Simulation summary

compound; symmetry; functional; remark; result
LiCu2AsS4; I-42m; r²SCAN; -; volume of the unit cell (16 atoms) 300.8 Å³
rhombohedral indium gallium arsenide In6GaAs7; R3; HSE; -; "volume of the conventional unit cell (hexagonal axes) 1157 Å³; number of atoms in the cell 42"
monoclinic cadmium mercury selenide Cd2HgSe3; Cm; DFT-LDA; -; "conventional cell volume (12 atoms) 332.8 Å³; volume per atom 27.74 Å³"
LiAuIn4; I422; r²SCAN; -; "unit cell volume (12 atoms) 261.1 Å³; volume per atom 21.76 Å³"
hexagonal Hf-Ti-Mn-Al compound Hf2TiMnAl3; P6mm; r2SCAN+rVV10; doubtful; volume of the unit cell (7 atoms) 119.9 Å³
MgSnC2N4; R-3m; PET-OMat-S (machine-learned potential); -; "unit cell volume (hexagonal axes, Z = 3) 331.8 Å³; volume per atom 13.83 Å³"
trigonal CaGeSi; P3m1; PET-OMat-S (machine-learned potential); -; "cell volume 67.60 Å³; number of atoms in the cell 3; volume per atom 22.53 Å³"
MoCoSi; Cmcm; GGA-PBE; -; "volume of the unit cell 294.0 Å³; number of atoms in the cell 24"